Compound	Symmetry	System	Functional	Remark	Result
Cu2GeO3	Cc	-	DFT-r2SCAN	-	rms displacement at 298 K (O, a) 0.117 Å; rms displacement at 298 K (O, b) 0.124 Å; rms displacement at 298 K (O, c) 0.107 Å
monoclinic Y2MoO6	-	Y 3d5/2 XPS peak	DFT-HSE06	-	binding energy from the valence band top 153.68 eV
BiSb3	R-3m	-	DFT-HSE06	-	energy of formation 0.00 eV/atom
C10H15N3O4	Pc	-	r2SCAN+rVV10	-	mean Bader charge (C) 0.32 e; mean Bader charge (H) 0.18 e; mean Bader charge (O) -0.92 e; mean Bader charge (N) -0.75 e
Ca4Tl3Sn	P4/mmm	-	DFT-r2SCAN	-	resistivity times mean free path along worst axis 14.9 ×10⁻¹⁶ Ω m²
YAgSnSe3	Cmcm	-	DFT-r2SCAN	-	mean Bader basin volume (Ag) 19.8 Å³; mean Bader basin volume (Y) 15.3 Å³; mean Bader basin volume (Sn) 24.0 Å³; mean Bader basin volume (Se) 30.2 Å³
Na3Ag(NO3)4	R32	-	DFT-r2SCAN	-	energy above hull 9 meV/atom; cohesive energy 3.78 eV/atom; density 2.79 g/cm³
Sr2TaNO3	Cmcm	-3.6% biaxial strain in the (010) plane	DFT-r2SCAN	-	volume 14.1 Å³/atom
BaMnWO6	P312	-	DFT-PBEsol	-	shear modulus (Hill average) 40.76 GPa; Young's modulus (Hill average) 108.0 GPa; elastic constant C11 210.5 GPa; elastic constant C12 101.2 GPa; elastic constant C13 60.79 GPa; elastic constant C33 115.7 GPa
(010) MgY2Te4 surface	C2/m	10.6 Å slab	SCAN+rVV10	doubtful: it includes the strain energy of another functional's geometry	surface energy 0.64 J/m2
Mn2Fe3Ge	I41/amd	-	DFT-r2SCAN	metallic, and in good metals electrons carry most of the heat	bulk over shear modulus 2.08; longitudinal sound speed 5.34 km/s; transverse sound speed 2.89 km/s; mean sound speed 3.22 km/s; Debye temperature 415 K; minimum lattice thermal conductivity 1.2 W/(m K)
Sc3NiSi3	C2/m	-	DFT-r2SCAN	-	rms displacement at 298 K (Si, a) 0.077 Å; rms displacement at 298 K (Si, b) 0.069 Å; rms displacement at 298 K (Si, c) 0.072 Å
YPt2Ga2	P4/nmm	-	WC	-	density of states within about 0.4 eV of the Fermi level 0.504 states/eV per atom
(011) Ni4Pd5 surface	Immm	-	r2SCAN+rVV10	-	surface energy 1.77 J/m2
Ag2Ti2P2S11	Pnma	(001) surface, ending in 2 S over 2 Ag, from the bulk band edges	DFT-HSE06	-	surface electron affinity 4.64 eV
calcium trisulfide	Aea2	-	PET-OMat-S+D3(BJ) (machine-learned potential)	-	volume 21.4 Å³/atom
Ba3SrNi2As2O12	P-4m2	-	DFT-r2SCAN	-	volume 11.8 Å³/atom
Hg3Zn5S5Se3	P3m1	-0.5% biaxial strain in the (0001) plane	DFT-HSE06	-	theoretical band gap 0.68 eV
GaAlSb2	I-42d	interstitial Sb, in the growth that favours it most	r2SCAN+rVV10 with HSE06 band edges	-	formation energy with Fermi level in mid gap 3.15 eV
Mg2UMoO6	R3	-	DFT-HSE06	-	theoretical least direct gap 2.61 eV
Li2TiGeO5	P4/nmm	-	DFT-r2SCAN	-	bulk modulus 103 GPa
Sr7Al10	R-3m	-	DFT-r2SCAN	-	interband ε2 (0.5 eV) 51; interband ε2 (0.75 eV) 40; interband ε2 (1 eV) 36; interband ε2 (1.25 eV) 27; interband ε2 (1.5 eV) 21; interband ε2 (2 eV) 20
Y3MgRuIr2Zn2	Amm2	-	DFT-r2SCAN	-	elastic constant (C44) 40.5 GPa; elastic constant (C55) 55.6 GPa; elastic constant (C66) 58.6 GPa
Sr7CaMn5Ti3O24	Cm	-	DFT-HSE06	-	sizes of the largest moments within atomic spheres (Mn) 2.58 μB
In6Se7	P21/m	-	r2SCAN+rVV10	-	mean phonon frequency (In) 99 cm-1; mean phonon frequency (Se) 132 cm-1
Nb2SiC	P63/mmc	-	SCAN	-	volume 13.8 Å³/atom
half-Heusler TiPtGe	F-43m	P atom occupying a Ge lattice site (P(Ge))	r2SCAN with HSE06 band edges	further charges may be stable	transition level above valence band (+1/0) 1.61 eV; transition level below conduction band (+1/0) 0.02 eV
Ca4Bi2O	I4/mmm	-	r2SCAN+rVV10 with HSE06 band edges	-	p type limit above valence band -0.75 eV; n type limit below conduction band -0.40 eV
Ca2MgIr2Al	Ibam	-	DFT-r2SCAN	-	shear modulus 34.5 GPa; Young's modulus 89.2 GPa; Poisson ratio 0.29; density 6.91 g/cm³; hydrostatic bulk modulus 71.4 GPa; universal anisotropy index 0.20
bromoform (CHBr3)	P63	under an applied pressure of 4.5 GPa	r2SCAN+D3(BJ)	-	lowest optical phonon at the zone centre (negative if imaginary) 61.30 cm⁻¹
B2 RhIn	-	-	DFT-r2SCAN	-	energy of formation -0.52 eV/atom
Sb2S2Se	R-3m	under an applied pressure of 4.5 GPa	r2SCAN+rVV10	-	volume 23.1 Å³/atom